Simulation summary

PBEsol run on Al3 Cu1 Ti2 [P6_3/mmc] finished: volume of the conventional unit cell = 178.3 Å³, number of atoms in the cell = 12